| Compound | Symmetry | Functional | Result |
|---|---|---|---|
| K3Ir(CN)6 | Pbcn | r²SCAN shifted to the HSE06 gap | static refractive index n(0) 1.65; high-frequency dielectric constant 2.72; refractive index at a wavelength of 589 nm 1.67; static electronic birefringence 0.012; birefringence at a wavelength of 589 nm 0.012; V<sub>d</sub> 43 |
| monoclinic K2Au2USe4 | C2/m, #12 | r²SCAN+rVV10 shifted to the HSE06 gap | static refractive index n(0) 2.71; high-frequency dielectric constant 7.36; refractive index at a wavelength of 589 nm 3.03; static electronic birefringence 0.285; birefringence at a wavelength of 589 nm 0.574; energy at which direct absorption first reaches 1 per micrometre 1.21 eV |